DFT results

Formula; Space group; Theory; T_c (μ* = 0.10) [K]; T_c (μ* = 0.16) [K]
Ba2Bi; #139; PBEsol + spin-orbit coupling; 0.87; 0.29
BTi; #62; DFT (r2SCAN); 0.16; 0.00
C3OTi4; #166; DFT (r2SCAN); 9.6; 4.2
AsSb3Zr5; #193; DFT (r2SCAN); 6.7; 3.7